{"compound": "Li3CrN2", "space_group": "Ibam, No. 72", "method": "DFT-r2SCAN", "unit cell volume [Å³]": 222.0, "number of formula units Z": 4, "volume per atom [Å³]": 9.250}
{"compound": "LaFeGe2", "space_group": "P-1, No. 2", "method": "DFT-r2SCAN", "conventional cell volume (Z = 2) [Å³]": 162.0}